HfZrSbAs in P-3m1, No. 164
functional: DFT-r2SCAN
energy above hull: 0.0 meV/atom
cohesive energy: 5.40 eV/atom
states at Fermi level: 0.26 per eV per atom
unenhanced Sommerfeld coefficient: 2.44 mJ/(mol K²)
density: 8.79 g/cm³
formation energy with spin-orbit coupling: -1.031 eV/atom

Tb5Te7 in C2/m, No. 12
functional: r2SCAN+rVV10, harmonic, at constant volume
harmonic heat capacity at 298 K by r2SCAN: 293 J/(mol K)

Sc4Cu2AgAl in R-3m
functional: DFT-r2SCAN
energy above hull: 27 meV/atom
cohesive energy: 4.10 eV/atom
states at Fermi level: 0.68 per eV per atom
unenhanced Sommerfeld coefficient: 12.72 mJ/(mol K²)
density: 4.98 g/cm³

TiMnSb(100) in P4/nmm, No. 129, t_film = 10.2 Å
functional: PBEsol+DMFT
electronic heat capacity coefficient γ: 12.462 mJ/(mol K²)

Nb2CoAu in P4/mmm, No. 123
functional: DFT-r2SCAN
energy above hull: 27 meV/atom
cohesive energy: 5.38 eV/atom
states at Fermi level: 0.77 per eV per atom
unenhanced Sommerfeld coefficient: 7.24 mJ/(mol K²)
density: 11.59 g/cm³
formation energy with spin-orbit coupling: -0.147 eV/atom

HfO2 in P42/nmc, at 7.5 GPa
functional: DFT-PBEsol
entropy at 298.15 K: 56.91 J/(mol K)
experimental value: HfO2 (phase not stated) at ambient pressure: standard entropy 59.3 J/(mol K) (298 K)

LaCoNiAs2(100) in I-4m2, No. 119, t_film = 8.1 Å
functional: PBEsol+DMFT
electronic heat capacity coefficient γ: 22.245 mJ/(mol K²)

Sc4RuTe in P2_1/m, No. 11
functional: DFT-r2SCAN
energy above hull: 100 meV/atom
cohesive energy: 4.73 eV/atom
states at Fermi level: 0.75 per eV per atom
unenhanced Sommerfeld coefficient: 10.56 mJ/(mol K²)
density: 5.12 g/cm³
formation energy with spin-orbit coupling: -0.617 eV/atom